Calculated properties

formula & space group & theory & remark & result \\
\hline
orthorhombic MoGe2 & - & r2SCAN+SOC & The undoped crystal's own electrons and holes change the coefficient by 10 μV/K or more up to 10²¹ per cm³ at 300 K, up to 10²¹ at 600 K and up to 10²¹ at 900 K, and the second set's often at heavier doping and lower temperature too. Those values, of which some even have their sign reversed, hang on the overlap, and on giving electrons and holes the same relaxation time & relaxation-time-normalized electrical conductivity of the undoped crystal at 300 K 32 ×10¹⁸ per Ω m s; relaxation-time-normalized electrical conductivity of the undoped crystal at 600 K 35 ×10¹⁸ per Ω m s; relaxation-time-normalized electrical conductivity of the undoped crystal at 900 K 39 ×10¹⁸ per Ω m s \\
Ba2Se3S & P1 & HSE06+SOC & - & relaxation-time-normalized electrical conductivity of the undoped crystal along its most conductive axis at 900 K 0.0027 ×10¹⁸ per Ω m s; second-highest principal conductivity over scattering time at 900 K without doping 0.00017 ×10¹⁸ per Ω m s; smallest principal value of intrinsic σ/τ at 900 K 2.6e-05 ×10¹⁸ per Ω m s \\